{"compound": "Ti4Ta2C3As3", "space_group": "C2/c", "method": "r²SCAN", "Fermi-level DOS projected onto Ti 3d orbitals (per eV per Ti atom)": 0.61, "Fermi-level DOS projected onto Ta 5d orbitals (per eV per Ta atom)": 0.45, "Fermi-level DOS projected onto C 2p orbitals (per eV per C atom)": 0.061, "Fermi-level DOS projected onto As 4s orbitals (per eV per As atom)": 0.012, "Fermi-level DOS projected onto As 4p orbitals (per eV per As atom)": 0.17}
{"compound": "ruthenium monosulfide (RuS)", "space_group": "No. 129", "system": "freestanding sheet, 2 layers thick", "method": "vdW-DF2", "vacuum work function [eV]": 5.07}
{"compound": "Mn₂CdMgTe₄", "space_group": "No. 160", "method": "HSE06", "remark": "not the ground state", "compression modulus [GPa]": 39}
{"compound": "AlRhO₃", "space_group": "No. 167", "system": "substitutionally disordered alloy", "method": "HSE06", "calculated bandgap energy [eV]": 3.34}
{"compound": "Pd₃K₂S₄", "space_group": "No. 70", "system": "absolute temperature 300 K", "method": "r²SCAN", "phononic part of the thermal conductivity for heat flow along the crystallographic a axis [W/(m·K)]": 1.8, "lattice thermal conductivity along the b axis [W/(m·K)]": 1.9, "κ_lat (c axis) [W/(m·K)]": 0.33}
{"compound": "Ru2As3P", "space_group": "Pm", "method": "r²SCAN", "nb": 4.045, "n for E ∥ (θ = 85° from z, φ = 0° from x)": 4.409, "n for E ∥ (θ = 5° from z, φ = 180° from x)": 4.702}
{"compound": "PtPdV₂", "space_group": "No. 65", "method": "r²SCAN", "remark": "The state that began with all its spins parallel has lost its moments, and lies 57 meV per spin above this order in r2SCAN, which is far less than parallel spins do in the model. So its spins don't follow the model, and none of these values can be relied on", "Néel temperature TN [K]": 319, "magnetic transition temperature (MFA) [K]": 499, "Curie–Weiss temperature [K]": -1280, "magnon energy bandwidth [meV]": 246, "highest magnon speed [km s⁻¹]": 82}
{"compound": "Cd₅TeSe₄", "space_group": "No. 156", "method": "HSE06 + SOC", "σ/τ (undoped, 300 K) [×10¹⁸ per Ω m s]": 1.1e-05, "σ/τ (undoped, 600 K) [×10¹⁸ per Ω m s]": 0.0069, "σ/τ (undoped, 900 K) [×10¹⁸ per Ω m s]": 0.073}